First-principles data

When MnBeSiO4 (space group P21, No. 4) is calculated with r²SCAN+U, the volume of the unit cell (Z = 2) is 151.8 Å³ and the volume per atom is 10.84 Å³.